DFT results

Formula & Space group & Method & Result \\
\hline
tetragonal Pt$_2$Mo$_5$Ta & P$\bar{4}$m2 & DFT (PBEsol) & lowest optical phonon at the zone centre (negative if imaginary) 60.07 cm⁻¹ \\
orthorhombic ZnGePAs & I2$_1$2$_1$2$_1$ & DFT (PBEsol) & lowest optical phonon at the zone centre (negative if imaginary) 77.88 cm⁻¹; mean lattice thermal conductivity at 300 K 20.27 W/(m K); mean lattice thermal conductivity at 300 K with a single isotope of each element 21.10 W/(m K) \\